Simulation summary

[PBEsol] GeSi3W2 (#38): cell volume = 165.5 Å³, number of formula units Z = 2